Simulation summary

When TiAl2Si (001) (space group Pmma, No. 51) is calculated with BEEF-vdW, on RPBE's structures, the energy of adsorption E_ad of hydrogen at the BEEF-vdW level is -0.05 eV, the energy of adsorption E_ad of nitrogen at the BEEF-vdW level is -1.48 eV and the E_ads(H) − E_ads(N) (BEEF-vdW) is 1.44 eV.
We ran BEEF-vdW, on RPBE's structures on TiTaC2 (10-14) (space group R-3m, No. 166) and found that its energy of adsorption E_ad of hydrogen at the BEEF-vdW level is 0.15 eV, its E_ads of OH (BEEF-vdW) is -0.47 eV and its BEEF-vdW adsorption energy difference E_ads(H) − E_ads(OH) is 0.62 eV.